Computed values

K4BeSb2 [R-3m] by DFT-r2SCAN -> volume of the unit cell (hexagonal axes, 21 atoms) 852.6 Å³
Hf4TiN5 [C2/m] by DFT-PBEsol -> unit-cell volume 219.7 Å³, number of formula units Z 2
InAl3SbAs3 [Pm] by HISS -> unit-cell volume 203.1 Å³, number of atoms in the cell 8, volume per atom 25.39 Å³
ZrTaS4 [Pmc21] by rev-vdW-DF2 -> unit-cell volume 251.6 Å³, number of formula units Z 2, volume per atom 20.97 Å³
Ag2Be2SnS5 [P1] by r²SCAN+rVV10 -> volume of the conventional unit cell 388.4 Å³, number of atoms in the cell 20, volume per atom 19.42 Å³
LaTiSbO6 [P312] by TM -> cell volume (9 atoms) 122.8 Å³
Ni5AgF12 [Cmmm] by PBE+U -> unit cell volume 434.2 Å³, number of atoms in the cell 36
Cu5MgGe2O8 [C2/m] by DFT-r2SCAN -> unit-cell volume 353.0 Å³, number of formula units Z 2